Computed values

Cl1 Hf2 N2 O2 P1 Y2 (space group P-3m1), temperature: 300 | Boltzmann equation in PET-MAD, on a structure that the potential relaxed and DFT didn't | proportion of lattice thermal conductivity due to interband phonon tunnelling at 300 K (Boltzmann transport, machine-learned interatomic potential) 1.93 % | four-phonon scattering fraction for heat-carrying phonons at 300 K (BTE, MLIP) 6.9 % | MLIP-BTE mean free path Λ50 at 50% thermal conductivity accumulation at 300 K 23.1 nm | κ_lat (a axis, 300 K, MLIP-BTE) 8.53 W/m-K | MLIP-based phonon thermal conductivity in the b direction at 300 K from Boltzmann transport theory 8.53 W/m-K | c-axis lattice thermal conductivity at 300 K from the Boltzmann transport equation with a machine-learned potential 1.79 W/m-K